First-principles data

r2SCAN meta-GGA run on tetragonal ZrGeSb in P4/nmm, face: (1 0 0), rich: Zr finished: surface energy of the most stable (100) termination in the Zr-rich limit = 1.04 J/m²